DFT results

We ran MACE-MPA-0+D3(BJ) (machine-learned potential) on YAl2Cu3O6 (C2/m) and found that its volume of the unit cell is 278.2 Å³, its number of formula units Z is 2 and its volume per atom is 11.59 Å³.
We ran RPBE on A15 triniobium tin (Pm-3n) and found that its volume of the unit cell is 153.1 Å³, its number of formula units Z is 2 and its volume per atom is 19.14 Å³.
We ran SevenNet-l3i5 (machine-learned potential) on Ni3Zn3GaSb (Amm2) and found that its volume of the unit cell (Z = 2) is 225.5 Å³.
We ran PET-MAD-S 1.6+D3(BJ) (machine-learned potential) on C5H5FBrN (P21/m) and found that its volume of the unit cell (26 atoms) is 317.0 Å³.
When Au3Ag2 intermetallic (Immm) is calculated with PET-OMAD-S (machine-learned potential), the volume of the unit cell is 168.1 Å³, the number of atoms in the cell is 10 and the volume per atom is 16.81 Å³.
We ran OFR2 on GeS4Si3Ti4 (I-42m) and found that its volume of the unit cell is 356.8 Å³, its number of atoms in the cell is 24 and its volume per atom is 14.86 Å³.
We ran DFT-PBE on Fe2Co7Pd intermetallic (P3m1) and found that its volume of the unit cell is 115.7 Å³, its number of formula units Z is 1 and its volume per atom is 11.57 Å³.
When AlAs (aluminum arsenide) is calculated with PET-OMat-S (machine-learned potential), the volume of the unit cell (8 atoms) is 188.4 Å³.
When indium gallium arsenide (In5GaAs6) (Cm) is calculated with DFT-PBE, the volume of the unit cell is 685.4 Å³, the number of atoms in the cell is 24 and the volume per atom is 28.56 Å³.
We ran r2SCAN+rVV10 on barium lutetium sulfide (BaLu2S4) (Cmcm) and found that its volume of the unit cell (Z = 4) is 681.2 Å³.
When holmium manganese silicide (HoMn2Si2) (I4/mmm) is calculated with DFT (r2SCAN), the volume of the unit cell is 156.5 Å³ and the number of formula units Z is 2.
We ran SevenNet-0 (machine-learned potential) on YCuPb intermetallic (P63/mmc) and found that its volume of the unit cell (Z = 2) is 136.8 Å³.